Computed values

ZnAl2Se4 in C2 was studied in DFT-PBEsol, where its volume of the conventional unit cell (Z = 2) equals 330.1 Å³.
MgHgSe₂ in P3m1 was studied in PET-OMat-S (machine-learned potential), where its unit cell volume equals 115.3 Å³, its number of formula units Z equals 1 and its volume per atom equals 28.83 Å³.